{"compound": "I41md NbAs(101)/I-4 BPO4(100) interface", "method": "r2SCAN+rVV10", "shortest distance across [Å]": 2.16, "interface dipole [eV]": -0.71}
{"compound": "I4/mmm TaNi2(001)/P42/mnm GeO2(100) interface", "method": "r2SCAN+rVV10", "shortest distance across [Å]": 1.88, "interface dipole [eV]": -0.90}
{"compound": "Fd-3m LaRu2(111)/P-3m1 HfS2(0001) interface", "method": "r2SCAN+rVV10", "shortest distance across [Å]": 2.39, "interface dipole [eV]": -2.31}
{"compound": "P63/mmc Ti2GaN(0001)/4H SiC(0001)A interface, coincidence cell 2", "method": "r2SCAN+rVV10", "shortest distance across [Å]": 2.19}
{"compound": "I4/mcm Co2B(211)/R-3 SbI3(10-11) interface", "method": "r2SCAN+rVV10", "shortest distance across [Å]": 2.49, "interface dipole [eV]": -0.20}
{"compound": "Fm-3m Cu(111) on R-3m RbNdS2(0001)", "method": "r2SCAN+rVV10", "shortest distance across [Å]": 3.34, "interface dipole [eV]": 2.87}
{"compound": "P63/mmc Co(10-11)/P2/c NiWO4(010) interface", "method": "r2SCAN+rVV10", "shortest distance across [Å]": 1.93, "interface dipole [eV]": 0.32}
{"compound": "F-43m CdS(110) on Pn-3m Cu2O(110)", "method": "r2SCAN+rVV10", "shortest distance across [Å]": 2.14}
{"compound": "Pnma Ni3B(001) on R-3m NaHoS2(0001)", "method": "r2SCAN+rVV10", "shortest distance across [Å]": 2.23, "interface dipole [eV]": 3.72}
{"compound": "Fm-3m Cu(100) on I4/mmm SnF4(001)", "method": "r2SCAN+rVV10", "shortest distance across [Å]": 2.16, "interface dipole [eV]": -2.34}
{"compound": "I4/mmm TaNi2(110) on Pm-3m ScF3(110)", "method": "r2SCAN+rVV10", "shortest distance across [Å]": 1.97, "interface dipole [eV]": -1.95}
{"compound": "Fm-3m Al(111)/Fm-3m ZrB12(111) interface, coincidence cell 3", "method": "r2SCAN+rVV10", "shortest distance across [Å]": 2.17}
{"compound": "P213 CoSi(110)/I-42d CuGaS2(110) interface", "method": "r2SCAN+rVV10", "shortest distance across [Å]": 2.16, "interface dipole [eV]": 0.19}
{"compound": "Fm-3m InTe(100) on F-43m BeS(100)", "method": "r2SCAN+rVV10", "shortest distance across [Å]": 2.41, "interface dipole [eV]": -0.386}
{"compound": "Pm-3m RuAl(110)/P31c Si3N4(10-10) interface", "method": "r2SCAN+rVV10", "shortest distance across [Å]": 1.92, "interface dipole [eV]": -1.44}
{"compound": "P63/mmc Hf(0001)/P63mc BeO(10-10) interface, coincidence cell 3", "method": "r2SCAN+rVV10", "shortest distance across [Å]": 2.30, "interface dipole [eV]": 1.18}